First-principles data

Crystal & Space group & Functional & Remark & Result \\
\hline
SiO₂ & C2/m & DFT (PBEsol) & - & cell volume V (72 atoms) 1372 Å³; volume per atom 19.05 Å³ \\
TaWNi & Ima2 & optB86b-vdW & - & cell volume V (12 atoms) 176.4 Å³ \\
Cs₂Sb & Pnma & DFT (r2SCAN) & - & cell volume V 1187 Å³; number of formula units Z 8 \\
CoRh & Cmcm & PET-OMat-S (machine-learned potential) & not the ground state & cell volume V 101.9 Å³; number of formula units Z 4 \\
ordered Al₀.₇₅Ga₀.₂₅Sb & P4̄3m & DFT (PBE) & - & cell volume V 243.2 Å³; number of atoms in the cell 8 \\
Pb₂VO₄ & I4/mmm & DFT (r2SCAN) & - & cell volume V (14 atoms) 189.3 Å³; volume per atom 13.52 Å³ \\
ordered Hf₀.₅Zr₀.₅S₂ & P2₁/m & PET-OMat-S+D3(BJ) (machine-learned potential) & - & cell volume V 260.0 Å³; number of atoms in the cell 12 \\
RbBe2B2O4(BO3) & Pmn21 & DFT (r2SCAN) & - & cell volume V 598.5 Å³; number of atoms in the cell 52; volume per atom 11.51 Å³ \\
Al₂Si₂S₅O & Cm & DFT (r2SCAN) & - & cell volume V (Z = 2) 351.5 Å³ \\
CuBiO2 & P21/m & DFT (r2SCAN) & - & cell volume V 129.4 Å³; number of formula units Z 2; volume per atom 16.17 Å³ \\
BaMgO₂ & P4/nmm & DFT (r2SCAN) & - & cell volume V (8 atoms) 120.4 Å³ \\
Fe₂Co₃Ni & P4mm & DFT (r2SCAN) & - & cell volume V (Z = 1) 66.58 Å³; volume per atom 11.10 Å³ \\
MgZrIrGa & F4̄3m & DFT (r2SCAN) & - & cell volume V 262.3 Å³; number of formula units Z 4; volume per atom 16.39 Å³ \\
ordered Cd₀.₅Zn₀.₅Se & P3m1 & PET-OMat-S (machine-learned potential) & - & cell volume V (4 atoms) 106.9 Å³ \\
Ga₂Al₂AsSb₃ & P3m1 & DFT (LDA) & - & cell volume V 215.0 Å³; number of formula units Z 1 \\
Ag2CdSiTeSe3 & Cm & r2SCAN+rVV10 & - & cell volume V (Z = 2) 425.1 Å³ \\
Pt₂Ni₂GeSi₃ & Pm & PW91 & - & cell volume V 115.0 Å³; number of formula units Z 1 \\
YAl₃O₆ & Cm & DFT (PBE) & - & cell volume V (Z = 2) 226.7 Å³ \\
BaAgZn₂ & R3m & DFT (r2SCAN) & - & cell volume V (hexagonal axes) 307.5 Å³; number of formula units Z 3; volume per atom 25.63 Å³ \\
LaI & P63/mmc & DFT (r2SCAN) & - & cell volume V (4 atoms) 133.8 Å³; volume per atom 33.45 Å³ \\
Sn4As3 & R-3m & PET-OMat-S (machine-learned potential) & - & cell volume V (hexagonal axes, Z = 3) 551.4 Å³ \\
CsAgF₃ & Pm3̄m & DFT (r2SCAN) & - & cell volume V 86.25 Å³; number of atoms in the cell 5 \\
CoV3O6 & P1 & r2SCAN+U & - & cell volume V (10 atoms) 100.7 Å³ \\
RhPdCuAl & F4̄3m & DFT (r2SCAN) & - & cell volume V 211.3 Å³; number of atoms in the cell 16 \\
Cd5Zn2Se2Te5 & R3m & Stillinger-Weber (force field) & - & cell volume V (hexagonal axes) 1278 Å³; number of atoms in the cell 42; volume per atom 30.42 Å³ \\
Nb₂VC₃ & Immm & PET-MAD-S 1.6 (machine-learned potential) & - & cell volume V (Z = 2) 127.0 Å³ \\
Cs₂SeF₄Cl₂ & I4/m & AM05 & doubtful & cell volume V (Z = 2) 539.4 Å³ \\
AgGa4AlTe8 & P-42m & hybrid DFT (HSE06) & - & cell volume V 442.8 Å³; number of formula units Z 1; volume per atom 31.63 Å³ \\
Cd₃SnTe₄ & I4̄2m & PBEsol0 & - & cell volume V (Z = 2) 584.1 Å³; volume per atom 36.51 Å³ \\
NaMnO₂ & P1̄ & DFT (PBEsol) & - & cell volume V (Z = 1) 42.75 Å³; volume per atom 10.69 Å³ \\
GeZrO₃ & R3m & r2SCAN-L & - & cell volume V (hexagonal axes) 216.1 Å³; number of formula units Z 3 \\
NaH₂BCO₅ & P1̄ & r2SCAN+rVV10 & - & cell volume V (20 atoms) 190.4 Å³; volume per atom 9.520 Å³ \\